First-principles data

r²SCAN gives Y6P2TeSe3 in C2/m a per-atom electron population of the occupied Y(4d) states of 2.1, a per-atom electron population of the occupied P(3p) states of 3.9, a DOS-weighted average of E − E_F over occupied P 3p states of -3.59 eV, a per-atom electron population of the occupied Te(5s) states of 1.6, a DOS-weighted average of E − E_F over occupied Te 5s states of -12.95 eV and a per-atom electron population of the occupied Te(5p) states of 4.5.

r²SCAN predicts that SrAl2SiO3N2 in P212121 has a per-atom electron population of the occupied N(2p) states of 4.6 and an occupied N 2p band centre relative to the VBM of -2.28 eV.

r²SCAN predicts that Pd6AgZn in C2/m has a per-atom electron population of the occupied Pd(4d) states of 9.4, a DOS-weighted average of E − E_F over occupied Pd 4d states of -2.38 eV, a per-atom electron population of the occupied Ag(4d) states of 9.8, a DOS-weighted average of E − E_F over occupied Ag 4d states of -4.28 eV, a per-atom electron population of the occupied Zn(3d) states of 10 and a DOS-weighted average of E − E_F over occupied Zn 3d states of -6.92 eV.

r2SCAN+rVV10 gives ordered Sn0.5Ge0.5Te in Pnma a per-atom electron population of the occupied Sn(5s) states of 1.8, an occupied Sn 5s band centre relative to the VBM of -6.37 eV, a per-atom electron population of the occupied Sn(5p) states of 2.0, a per-atom electron population of the occupied Ge(4s) states of 1.9, an occupied Ge 4s band centre relative to the VBM of -7.51 eV and a per-atom electron population of the occupied Ge(4p) states of 2.2.